DFT results

SrCuGe (I41md, No. 109); r²SCAN; unit cell volume: 274.8 Å³; number of atoms in the cell: 12; volume per atom: 22.90 Å³
As4S (Pmma, No. 51); r²SCAN+rVV10; unit cell volume (10 atoms): 259.7 Å³; volume per atom: 25.97 Å³
ordered LaScHf0.5Zr0.5Pt2 (C222, No. 21); PET-MAD-S 1.6 (machine-learned potential); unit cell volume: 458.5 Å³; number of atoms in the cell: 20
ordered Ge0.25Si0.75O2 (P312, No. 149); MACE-MPA-0 (machine-learned potential); unit cell volume: 402.1 Å³; number of atoms in the cell: 24
Sc4C3 (I-43d); r²SCANh; unit cell volume (Z = 4): 373.0 Å³
MgZn2Hg2Te5 (Imm2, No. 44); MACE-MPA-0 (machine-learned potential); unit cell volume: 672.4 Å³; number of formula units Z: 2; volume per atom: 33.62 Å³
ZnSe2 (P-3m1); PBE+D3(BJ); unit cell volume (Z = 1): 58.49 Å³
Mn2Al3Si3O11(OH)3 (P21/m, No. 11); BLYP; unit cell volume (50 atoms): 482.0 Å³; volume per atom: 9.640 Å³
Pb2HgSSe2 (Cmc21, No. 36); GGA-PBEsol; unit cell volume (24 atoms): 650.7 Å³
Nb15Cr (Cmmm, No. 65); r²SCAN; unit cell volume: 562.1 Å³; number of formula units Z: 2; volume per atom: 17.57 Å³
GeSc2SeTe3 (Imm2, No. 44); GGA-PBE; unit cell volume (Z = 2): 393.3 Å³
Sc2PtAg (P4/mmm, No. 123); SOGGA; unit cell volume: 72.58 Å³; number of formula units Z: 1